{"formula": "CsTmS2", "sg": "R-3m", "xc": "r2SCAN+rVV10", "remark": "without LO-TO splitting", "top zone-centre optical mode [cm^-1]": 287}
{"formula": "PdSrBr6", "sg": "R-3", "xc": "r2SCAN", "remark": "without LO-TO splitting", "top zone-centre optical mode [cm^-1]": 241}